Simulation summary

Pt2Cu5Ni intermetallic (I4/mmm, no. 139); r2SCAN; unit cell volume 197.9 Å³; number of formula units Z 2; volume per atom 12.37 Å³
Pt2RhGa intermetallic (P4/nmm, no. 129); PBE; cell volume V 119.6 Å³; number of atoms in the cell 8
cesium calcium antimonide CsCaSb (P4/nmm, no. 129); PBEsol; volume of the unit cell 251.3 Å³; number of atoms in the cell 6
beryllium zinc telluride BeZnTe2 (Pm, no. 6); r2SCAN; volume of the conventional unit cell (16 atoms) 408.2 Å³
YScZnIn (F-43m); r2SCAN; unit-cell volume 361.9 Å³; number of formula units Z 4; volume per atom 22.62 Å³
BaAlPH2 (Pnma); r2SCAN+rVV10; volume of the unit cell 452.6 Å³; number of atoms in the cell 20
CaHfPt2 intermetallic (Amm2, no. 38); PET-OMAD-S (machine-learned potential); volume of the unit cell 156.1 Å³; number of formula units Z 2
low-temperature phase manganese bismuthide; optB88-vdW; volume of the unit cell (Z = 2) 91.44 Å³; volume per atom 22.86 Å³